| formula | space group | method | result |
|---|---|---|---|
| Al6Mo8ReN18 | Amm2 | r²SCAN | conventional cell volume 1275 Å³; number of atoms in the cell 132 |
| HfZrCO | P4/mmm | SevenNet-0 (machine-learned potential) | conventional cell volume (Z = 1) 49.39 Å³ |
| D024 TiNi3 | - | GGA-PBE | conventional cell volume 188.3 Å³; number of atoms in the cell 16 |
| TiZrO4 | I41/a | MACE-MPA-0+D3(BJ) (machine-learned potential) | conventional cell volume 263.9 Å³; number of atoms in the cell 24 |